[PBEsol] tetragonal LiSbS₂ (I4₁/amd, No. 141): unit cell volume (Z = 4) = 314.7 Å³
[r2SCAN] orthorhombic Ca₃Ga₂Sn₂ (Immm, No. 71): volume of the conventional unit cell (14 atoms) = 382.1 Å³
[HSEsol] Hf4C2AsTe (P-6m2): unit-cell volume (8 atoms) = 129.8 Å³
[r2SCAN] hexagonal Mg₆La₂Ge₃ (P6̄2m, No. 189): cell volume = 258.1 Å³, number of atoms in the cell = 11, volume per atom = 23.46 Å³
[revTPSS] tetragonal Zr₂TaCo₂ (I4/mmm, No. 139): unit cell volume (Z = 2) = 164.6 Å³
[r2SCAN] orthorhombic Ni₃AuCu₂In₂ (Amm2, No. 38): volume of the unit cell = 224.2 Å³, number of formula units Z = 2
[r2SCAN+U] ThV2O7 (R-3m): volume of the unit cell (hexagonal axes, 30 atoms) = 689.7 Å³
[MACE-MPA-0 (machine-learned potential)] Na2LiN3O6 (Imm2): unit cell volume (Z = 2) = 309.7 Å³
[r2SCAN] Ba7Ru8O32 (P1): unit cell volume (Z = 1) = 826.3 Å³, volume per atom = 17.58 Å³
[PBEsol] monoclinic NiPdPt₂Bi₄ (P2/m, No. 10): volume of the conventional unit cell (Z = 1) = 172.8 Å³
[PBEsol] trigonal GaAlAs₂ (P3m1, No. 156): unit cell volume = 272.9 Å³, number of formula units Z = 3
[r2SCAN] MnRhSi (Pnma): volume of the conventional unit cell = 166.9 Å³, number of atoms in the cell = 12, volume per atom = 13.91 Å³
[PBE] A15 V3Ir (Pm-3n): unit cell volume = 109.4 Å³, number of atoms in the cell = 8
[r2SCAN+rVV10] CsAgTe2 (C2/m): volume of the conventional unit cell (16 atoms) = 583.5 Å³
[r2SCAN] orthorhombic Lu₃NbO₇ (Pnma, No. 62): unit cell volume (44 atoms) = 557.7 Å³, volume per atom = 12.67 Å³
[MACE-MPA-0+D3(BJ) (machine-learned potential)] triclinic Al₂TeSBr₂ (P1̄, No. 2): cell volume (12 atoms) = 358.5 Å³